DFT results

According to r²SCAN+rVV10, Cd1 Mg1 S1 Se1 in P3m1, No. 156 has a Vzz at the Mg nucleus of 0.45 ×10²¹ V/m², a ηQ(Mg) of 0.00, an absolute value of the nuclear quadrupole coupling constant of magnesium of 2.15 MHz, a highest-frequency Mg NQR line of 0.645 MHz, a Vzz at the Cd nucleus of -1.16 ×10²¹ V/m² and a ηQ(Cd) of 0.00.

At the r²SCAN+U level, Cu3 Fe4 Lu1 O12 in Im3̄, No. 204 shows a Vzz at the Lu nucleus of 0.00 ×10²¹ V/m², a Vzz at the Cu nucleus of -12.7 ×10²¹ V/m², a ηQ(Cu) of 0.34, an absolute value of the nuclear quadrupole coupling constant of copper of 67.6 MHz, a highest-frequency Cu NQR line of 34.4 MHz and a Vzz at the Fe nucleus of -1.12 ×10²¹ V/m².

According to r²SCAN, Bi1 H3 O12 S3 in P6₃, No. 173 has a Vzz at the Bi nucleus of -15.7 ×10²¹ V/m², a ηQ(Bi) of 0.00, an absolute value of the nuclear quadrupole coupling constant of bismuth of 161 MHz, a highest-frequency Bi NQR line of 26.8 MHz, a Vzz at the H nucleus of 3.07 ×10²¹ V/m² and a ηQ(H) of 0.15.

According to r²SCAN, Ag2 Ca1 F6 Mg1 in P2₁/c, No. 14 has a Vzz at the Mg nucleus of 0.20 ×10²¹ V/m², a ηQ(Mg) of 0.82, an absolute value of the nuclear quadrupole coupling constant of magnesium of 0.986 MHz and a highest-frequency Mg NQR line of 0.269 MHz.